Computed values

* AlLi2NaF6 (R-3, #148): r²SCAN lowest ω_opt(Γ) (< 0 if imaginary) 133.8 cm⁻¹, one-third of the trace of the high-frequency dielectric tensor 1.877, orientationally averaged refractive index in the long-wavelength limit 1.370, signed birefringence (n_ε − n_ω) 0.007
* Ga2InAu (P4/mmm, #123): GGA-PBEsol electronic DOS in a window of about ±0.2 eV centered on the Fermi energy 0.406 states/eV per atom, VRH shear modulus G 8.04 GPa, modulus of elasticity (Hill average) 23.14 GPa, C11 73.84 GPa, C12 59.09 GPa, C13 54.77 GPa
* Ti4PtS8 (C2/m, #12): r²SCAN computed band gap with SOC 0.00 eV
* AlTiCu2 (Fm-3m, #225): r²SCAN energy of the highest-frequency phonon mode 41 meV
* CeEuAgTe3 (Cmcm): HSE computed energy band gap 1.4 eV
* SnAlNaTeSe3 (P1, #1), under an applied pressure of 2 GPa: r²SCAN lowest ω_opt(Γ) (< 0 if imaginary) 47.47 cm⁻¹, one-third of the trace of the high-frequency dielectric tensor 5.846, orientationally averaged refractive index in the long-wavelength limit 2.418
* Rh5Sr6O15 (R32, #155): r²SCAN bulk-to-shear modulus ratio 2.15, longitudinal sound velocity v_L 5.15 km s⁻¹, v_t 2.76 km s⁻¹, mean sound speed 3.08 km s⁻¹, Debye temp. 385 K, minimal lattice thermal conductivity (k_min) 1.0 W/(m·K)
* Ti2SiP3 (P-4m2, #115): r²SCAN EFG tensor eigenvalue V_zz for Ti 1.33 ×10²¹ V/m², η_Q(Ti) 0.46, unsigned quadrupole coupling constant (QCC) of Ti 7.93 MHz, highest pure quadrupole resonance frequency of titanium 1.66 MHz, EFG tensor eigenvalue V_zz for Si -6.50 ×10²¹ V/m², η_Q(Si) 0.00